Calculated properties

## pseudobrookite-type MgTi2O5
DFT (PBEsol) results
unit cell volume (32 atoms): 365.2 Å³

## In2Ga2As3Bi in P3m1, #156
DFT (PBE) results
unit cell volume: 231.6 Å³
number of atoms in the cell: 8

## BeSiP2 in I-42d, #122
r2SCANh results
volume of the conventional unit cell (Z = 4): 265.9 Å³

## MoPt3S8 in C2/m
rev-vdW-DF2 results
unit cell volume (Z = 2): 443.1 Å³

## In3GaN4 in P2/m, #10
PET-MAD-S 1.6 (machine-learned potential) results
volume of the conventional unit cell (16 atoms): 189.4 Å³
volume per atom: 11.84 Å³

## Ca2YAgSe4 in P2/m, #10
DFT (r2SCAN) results
cell volume (8 atoms): 200.9 Å³

## HoTl3 in Pm-3m, #221
DFT (PBE) results
unit cell volume (Z = 1): 108.4 Å³

## zinc-blende GaP in F-43m, #216
optB88-vdW results
unit cell volume: 168.6 Å³
number of formula units Z: 4
volume per atom: 21.08 Å³

## NbRhSb in P63mc, #186
DFT (PBE) results
unit cell volume (Z = 4): 233.8 Å³

## SrSnO2 in P4mm, #99
rev-vdW-DF2 results
cell volume V: 67.74 Å³
number of atoms in the cell: 4

## Nb3Mo4 in C2/m, #12
DFT (r2SCAN) results
volume of the conventional unit cell (Z = 2): 232.0 Å³

## BaPt2Sb2 in P4/nmm, #129
DFT (r2SCAN) results
cell volume V (Z = 2): 243.4 Å³

## corundum-type Mg4Ta2O9
DFT (PBE) results
unit cell volume (Z = 2): 333.3 Å³
volume per atom: 11.11 Å³

## Sb4Se4BrCl3 in P3m1, #156
HSE06+D3 results
cell volume V: 349.0 Å³
number of formula units Z: 1
volume per atom: 29.08 Å³

## cubic Ba2BiTaO6 in Fm-3m, #225
hybrid DFT (HSE06) results
unit-cell volume (Z = 4): 634.2 Å³
volume per atom: 15.86 Å³

## NbN in I41md, #109
DFT (PBE) results
unit-cell volume: 87.54 Å³
number of atoms in the cell: 8